Calculated properties

[r2SCAN+rVV10] CsRbZnBr4 in P21/m: root-mean-square displacement of cesium atoms along a at 298 K = 0.244 Å, rms displacement of Cs along the b axis at 298 K = 0.192 Å, rms displacement of Cs along c at 298 K = 0.159 Å, root-mean-square displacement of rubidium atoms along a at 298 K = 0.168 Å, rms displacement of Rb along the b axis at 298 K = 0.238 Å, rms displacement of Rb along c at 298 K = 0.171 Å